First-principles data

* cesium lead fluoride (Cs2PbF6) (P-3m1): DFT-r2SCAN energy above hull 0.0 meV/atom, cohesive energy 3.71 eV/atom, density 5.45 g/cm³, formation energy with spin-orbit coupling -2.624 eV/atom
* rock-salt ErAs(100) on hexagonal WS2(0001): r²SCAN+rVV10 (remark: this method failed a lab check: work of separation) work of separation 0.39 J/m²
* 2H-NbS2, -2% uniaxial strain along [11-20]: r²SCAN+D3(BJ) density of states within about 0.2 eV of the Fermi level 0.850 states/eV per atom, energy relative to the unstrained cell 4.172 meV/atom, uniaxial stress, positive in tension -3.501 GPa
* In5Cl9 (R-3c): r²SCAN+rVV10 gap slope with pressure -134 meV/GPa, calculated gap slope with log volume 2.67 eV, calculated least direct gap slope with log volume 2.54 eV, hydrostatic bulk modulus 20.0 GPa